Computed values

Eu3CrC3 (P63/m) by PBE+U (remark: another spin order may be lower) -> net magnetisation per formula unit 21.1 Bohr magnetons
trigonal Ti6O (titanium oxide) (P-31c) by r2SCAN -> total magnetic moment per formula unit 0.00 μB
hexagonal Ta5Ir3C (tantalum iridium carbide) (P6_3/mcm) by r2SCAN -> magnetic moment 0.00 μB per formula unit
monoclinic H2B2P2O7 (C2/c) by r2SCAN -> total spin moment per formula unit 0.00 μB
Cu3NiO(PO4)2 (P21/c) by r2SCAN+U -> net moment per formula unit 0.00 μB
orthorhombic NiPdGe2 (nickel palladium germanide) (Pmn2_1) by r2SCAN -> magnetic moment 0.00 μB/formula unit
rhombohedral Ta2Mn3Si (tantalum manganese silicide) (R-3m) by WC (remark: another spin order may be lower) -> net moment per formula unit 2.70 μB
monoclinic GdPd3As2 (gadolinium palladium arsenide) (C2/m) by PBE+U (remark: other calculations of this phase find no net moment) -> magnetic moment per formula unit 2.39 μB